{"formula": "Ti3VCN3", "sg": "Pmm2", "xc": "PBEsol+DMFT", "electronic specific-heat coefficient γ [mJ/(mol K²)]": 12.624}
{"formula": "YReNi4", "sg": "F-43m", "xc": "PBEsol+DMFT", "electronic specific-heat coefficient γ [mJ/(mol K²)]": 43.830}